Within r²SCAN+rVV10, Cs2CaMgBi2 [P-4m2] is found to have a total magnetic moment per formula unit of 0.00 μB.
Within r²SCAN, orthorhombic ReMo$_{2}$V [No. 71] is found to have a total magnetic moment per formula unit of 0.00 μB.
Within GGA-PBEsol, hexagonal Ir$_{3}$ScB$_{2}$ [No. 191] is found to have a total magnetic moment per formula unit of 0.00 μB.
Within r²SCAN, orthorhombic AlBeLuO$_{4}$ [No. 62] is found to have a total magnetic moment per formula unit of 0.00 μB.
Within GGA-PBE, FeCo5 [P-3m1] is found to have a total magnetic moment per formula unit of 10.69 μB.
Within GGA-PBE, Li4MnN5 [P-3] is found to have a total magnetic moment per formula unit of 0.00 μB.
Within r²SCAN, monoclinic ZrLu$_{4}$N$_{4}$ [No. 12] is found to have a total magnetic moment per formula unit of 0.00 μB.
GdBi2O4Cl [P4/mmm] was studied in LDA (VWN) (remark: other calculations of this phase find no net moment), where its total magnetic moment per formula unit equals 7.00 μB.
Within r²SCAN, tetragonal La$_{3}$N$_{4}$H$_{3}$ [No. 107] is found to have a total magnetic moment per formula unit of 0.00 μB.
MoCoB [Pnma] was studied in r²SCAN, where its total magnetic moment per formula unit equals 0.00 μB.
hexagonal Sn$_{3}$Ir$_{2}$RuTh$_{3}$ [No. 189] was studied in r²SCAN, where its total magnetic moment per formula unit equals 0.00 μB.
hexagonal In$_{2}$Pd$_{6}$B [No. 189] was studied in r²SCAN, where its total magnetic moment per formula unit equals 0.00 μB.
Within r²SCAN+rVV10, BaMg2SnBi [#129] is found to have a total magnetic moment per formula unit of 0.00 μB.
Within r²SCAN, orthorhombic GdTeO$_{3}$Br [No. 62] is found to have a total magnetic moment per formula unit of 0.00 μB.
Within r²SCAN+rVV10, Pb5Bi2S8 [P-3m1] is found to have a total magnetic moment per formula unit of 0.00 μB.
orthorhombic Ni$_{2}$HgAs$_{2}$O$_{8}$ [No. 70] was studied in r²SCAN, where its total magnetic moment per formula unit equals 0.00 μB.